Simulation summary

We ran DFT-PBEsol on VCu2 (Cmcm) and found that its volume of the conventional unit cell is 143.0 Å³ and its number of atoms in the cell is 12.
We ran DFT (r2SCAN) on Ba8Zn4N4SbAs2P (Cm) and found that its volume of the conventional unit cell is 1063 Å³ and its number of formula units Z is 2.
When C49H26 (P1) is calculated with r²SCAN+rVV10, the volume of the conventional unit cell is 741.8 Å³ and the number of atoms in the cell is 75.
We ran r²SCAN+rVV10 on Na4Mg2Sn6B9N9Se10S6 (P-6m2) and found that its volume of the conventional unit cell is 880.9 Å³, its number of atoms in the cell is 46 and its volume per atom is 19.15 Å³.